Simulation summary

Ce3AcTe2F8 (P3m1, no. 156)
functional: r2SCAN+U
density: 6.85 g/cm³
decomposition energy ΔE_d (compound minus competing phases): -3 meV/atom

LiIr2Al (Fm-3m, no. 225)
functional: DFT-r2SCAN
density: 13.68 g/cm³
decomposition energy ΔE_d (compound minus competing phases): 111 meV/atom
energy of cohesion: 5.44 eV/atom
density of states at the Fermi level: 0.68 per eV per atom